Calculated properties

orthorhombic La2ZnIn3 (Pmm2, orthorhombic) was studied in DFT-r2SCAN, where its mean net atomic charge of La from Bader analysis equals 1.33 e, its mean net atomic charge of Zn from Bader analysis equals -0.52 e and its mean net atomic charge of In from Bader analysis equals -0.71 e.
Within DFT-r2SCAN, AgMgAlCl6 (P-31c) is found to have a mean net atomic charge of Ag from Bader analysis of 0.68 e, a mean net atomic charge of Mg from Bader analysis of 1.74 e, a mean net atomic charge of Al from Bader analysis of 2.47 e and a mean net atomic charge of Cl from Bader analysis of -0.81 e.
orthorhombic Sc2Co2Sn (Immm, orthorhombic) was studied in DFT-r2SCAN, where its mean net atomic charge of Sc from Bader analysis equals 1.50 e, its mean net atomic charge of Co from Bader analysis equals -1.09 e and its mean net atomic charge of Sn from Bader analysis equals -0.83 e.
Within DFT-r2SCAN, MgCuP (F-43m) is found to have a mean net atomic charge of Mg from Bader analysis of 1.65 e, a mean net atomic charge of Cu from Bader analysis of 0.10 e and a mean net atomic charge of P from Bader analysis of -1.76 e.
Within DFT-r2SCAN, rhombohedral LaSc2Co9 (R-3m, rhombohedral) is found to have a mean net atomic charge of La from Bader analysis of 1.32 e, a mean net atomic charge of Sc from Bader analysis of 1.50 e and a mean net atomic charge of Co from Bader analysis of -0.48 e.
Within r2SCAN+rVV10, CsKSn2O3 (R-3m) is found to have a mean net atomic charge of Cs from Bader analysis of 0.77 e, a mean net atomic charge of K from Bader analysis of 0.84 e, a mean net atomic charge of Sn from Bader analysis of 1.26 e and a mean net atomic charge of O from Bader analysis of -1.38 e.
NaCl-type TlI was studied in r2SCAN+rVV10, where its mean net atomic charge of Tl from Bader analysis equals 0.59 e and its mean net atomic charge of I from Bader analysis equals -0.59 e.
Within r2SCAN+rVV10, monoclinic Ba2Hf3Se8 (C2/m, monoclinic) is found to have a mean net atomic charge of Ba from Bader analysis of 1.48 e, a mean net atomic charge of Hf from Bader analysis of 2.13 e and a mean net atomic charge of Se from Bader analysis of -1.17 e.
tetragonal ScMgHfAg (P4mm, tetragonal) was studied in DFT-r2SCAN, where its mean net atomic charge of Sc from Bader analysis equals 1.28 e, its mean net atomic charge of Mg from Bader analysis equals 1.36 e, its mean net atomic charge of Hf from Bader analysis equals -1.24 e and its mean net atomic charge of Ag from Bader analysis equals -1.40 e.
Within DFT-r2SCAN, Bi2ZnO5 (Pbca) is found to have a mean net atomic charge of Bi from Bader analysis of 2.27 e, a mean net atomic charge of Zn from Bader analysis of 1.37 e and a mean net atomic charge of O from Bader analysis of -1.18 e.
Within DFT-r2SCAN, CaZn2 (Imma) is found to have a mean net atomic charge of Ca from Bader analysis of 1.35 e and a mean net atomic charge of Zn from Bader analysis of -0.68 e.
Within r2SCAN+U+rVV10, rhombohedral Mg3VCl8 (R-3m, rhombohedral) is found to have a mean net atomic charge of Mg from Bader analysis of 1.74 e, a mean net atomic charge of V from Bader analysis of 1.44 e and a mean net atomic charge of Cl from Bader analysis of -0.83 e.
Within r2SCAN+rVV10, orthorhombic BaPtBi2 (Cmcm, orthorhombic) is found to have a mean net atomic charge of Ba from Bader analysis of 1.30 e, a mean net atomic charge of Pt from Bader analysis of -1.03 e and a mean net atomic charge of Bi from Bader analysis of -0.13 e.
Within DFT-r2SCAN, monoclinic Sr2GaSn (P21/m, monoclinic) is found to have a mean net atomic charge of Sr from Bader analysis of 1.33 e, a mean net atomic charge of Ga from Bader analysis of -1.18 e and a mean net atomic charge of Sn from Bader analysis of -1.49 e.
monoclinic Ca3Ag4Zn2 (C2/m, monoclinic) was studied in DFT-r2SCAN, where its mean net atomic charge of Ca from Bader analysis equals 1.40 e, its mean net atomic charge of Ag from Bader analysis equals -0.90 e and its mean net atomic charge of Zn from Bader analysis equals -0.29 e.
monoclinic La2NiGa (P21/m, monoclinic) was studied in DFT-r2SCAN, where its mean net atomic charge of La from Bader analysis equals 1.12 e, its mean net atomic charge of Ni from Bader analysis equals -1.15 e and its mean net atomic charge of Ga from Bader analysis equals -1.08 e.
monoclinic Na2VOF4 (C2/c, monoclinic) was studied in r2SCAN+U, where its mean net atomic charge of Na from Bader analysis equals 0.91 e, its mean net atomic charge of V from Bader analysis equals 2.23 e, its mean net atomic charge of O from Bader analysis equals -0.91 e and its mean net atomic charge of F from Bader analysis equals -0.79 e.
Within r2SCAN+rVV10, monoclinic C10H11F3O2S (P21, monoclinic) is found to have a mean net atomic charge of C from Bader analysis of 0.20 e, a mean net atomic charge of H from Bader analysis of 0.12 e, a mean net atomic charge of O from Bader analysis of -1.26 e, a mean net atomic charge of S from Bader analysis of 1.32 e and a mean net atomic charge of F from Bader analysis of -0.68 e.
orthorhombic Ca3Rh2P2 (Pbcm, orthorhombic) was studied in DFT-r2SCAN, where its mean net atomic charge of Ca from Bader analysis equals 1.35 e, its mean net atomic charge of Rh from Bader analysis equals -0.86 e and its mean net atomic charge of P from Bader analysis equals -1.16 e.
orthorhombic PuRuAsH2 (Cmcm, orthorhombic) was studied in DFT-r2SCAN, where its mean net atomic charge of Pu from Bader analysis equals 1.54 e, its mean net atomic charge of Ru from Bader analysis equals 0.06 e, its mean net atomic charge of As from Bader analysis equals -0.67 e and its mean net atomic charge of H from Bader analysis equals -0.46 e.
Within DFT-r2SCAN, cubic ZrFe4Rh (F-43m, cubic) is found to have a mean net atomic charge of Zr from Bader analysis of 1.60 e, a mean net atomic charge of Fe from Bader analysis of -0.18 e and a mean net atomic charge of Rh from Bader analysis of -0.87 e.
Within r2SCAN+U, triclinic Zr11VO24 (P1, triclinic) is found to have a mean net atomic charge of Zr from Bader analysis of 2.68 e, a mean net atomic charge of V from Bader analysis of 2.20 e and a mean net atomic charge of O from Bader analysis of -1.32 e.
Within DFT-r2SCAN, orthorhombic K2VO2F3 (Pnma, orthorhombic) is found to have a mean net atomic charge of K from Bader analysis of 0.89 e, a mean net atomic charge of V from Bader analysis of 2.34 e, a mean net atomic charge of O from Bader analysis of -0.92 e and a mean net atomic charge of F from Bader analysis of -0.77 e.
Within r2SCAN+U+rVV10, trigonal Cs3NaMn2Cl9 (P-3m1, trigonal) is found to have a mean net atomic charge of Cs from Bader analysis of 0.87 e, a mean net atomic charge of Na from Bader analysis of 0.88 e, a mean net atomic charge of Mn from Bader analysis of 1.54 e and a mean net atomic charge of Cl from Bader analysis of -0.73 e.